DFT results

TiPtSi (Pnma); GGA-PBE; conventional cell volume (Z = 4) 180.0 Å³
FePt (Pm-3m); PET-OMat-S (machine-learned potential) (remark: not the ground state); conventional cell volume 28.39 Å³; number of atoms in the cell 2
ε-titanium hydride; r²SCAN; conventional cell volume 42.74 Å³; number of atoms in the cell 6; volume per atom 7.123 Å³
Ag5FCl4 (I4/mmm); PET-MAD-S 1.6 (machine-learned potential); conventional cell volume (20 atoms) 429.4 Å³; volume per atom 21.47 Å³
Hf5Co4Pt (P4/mmm); r²SCAN; conventional cell volume (10 atoms) 164.2 Å³
ordered BaCu2Te1.25Se0.75 (Pm); GGA-PBEsol; conventional cell volume (20 atoms) 465.6 Å³
Cd4Pt (Ccce); GGA-PBEsol; conventional cell volume 464.3 Å³; number of formula units Z 4
AuNb3 (P4/nmm); r²SCAN; conventional cell volume (8 atoms) 142.8 Å³
BiSn2Ba (Cm); r²SCAN; conventional cell volume 1068 Å³; number of atoms in the cell 32
Y2Sb (P4/nmm); r²SCAN; conventional cell volume 169.8 Å³; number of formula units Z 2; volume per atom 28.30 Å³
Zn4S3Te (I-42m); Stillinger-Weber (force field); conventional cell volume (16 atoms) 353.6 Å³
V2WMoSe8 (P-6m2); rev-vdW-DF2; conventional cell volume 243.5 Å³; number of atoms in the cell 12; volume per atom 20.30 Å³